crystal, space group, functional, remark, result
Ba2Ti3O8, #12, r²SCAN, -, volume of the conventional unit cell (26 atoms) 375.4 Å³
MgCdTe2, #115, r2SCAN+rVV10, -, volume of the conventional unit cell 135.9 Å³; number of formula units Z 1; volume per atom 33.97 Å³
chalcopyrite-type CuPN2, -, r²SCAN, -, volume of the conventional unit cell (16 atoms) 152.6 Å³; volume per atom 9.540 Å³
Ag2AlGaTe4, #82, PBEsol, -, volume of the conventional unit cell (16 atoms) 477.9 Å³
Ti3InN2, #194, SevenNet-l3i5 (machine-learned potential), -, volume of the conventional unit cell 153.6 Å³; number of atoms in the cell 12
NaLaMn2O6, #123, PBEsol, not the ground state, volume of the conventional unit cell (Z = 1) 106.5 Å³
potassium calcium triiodide, #127, PET-OMat-S (machine-learned potential), -, volume of the conventional unit cell (10 atoms) 447.8 Å³; volume per atom 44.78 Å³
ScHfNiRu, F-43m, r²SCAN, -, volume of the conventional unit cell (Z = 4) 259.0 Å³